compound & symmetry & case & method & result \\
\hline
cubic ordered In0.25Al0.75Sb & P-43m & Ce_In & r2SCAN+rVV10 with HSE06 band edges & (0/+) donor level above the valence band 0.03 eV; (0/+) donor level below the conduction band 1.47 eV \\
tetragonal Br8CsNaTl2 & I-4 & - & r2SCAN+rVV10 shifted to the HSE06 gap & calculated E_onset − E_g 0.04 eV; absorption threshold for vertical transitions at α = 10 μm⁻¹ 3.10 eV; direct contribution to the absorption coefficient at 589 nm 0.00 per μm; ideal PCE at 0.5 μm absorber thickness (direct transitions only) 9.1 % \\